Computed values

With r2SCAN+rVV10, we obtain for HgRuBr₆ in C2/m, no. 12 a unit-cell volume of 463.7 Å³, a number of atoms in the cell of 16 and a volume per atom of 28.98 Å³.

With r2SCAN, we obtain for LaIrO₅ in P1̄, no. 2 a cell volume V of 206.4 Å³ and a number of atoms in the cell of 14.

Calculations on Y3PSb2 in I4/mmm with PET-OMAD-S (machine-learned potential) yield a unit cell volume (12 atoms) of 316.7 Å³.

Calculations on CaIn₃ in Pm3̄m, no. 221 with PET-OMat-S (machine-learned potential) yield a unit cell volume of 106.2 Å³ and a number of formula units Z of 1.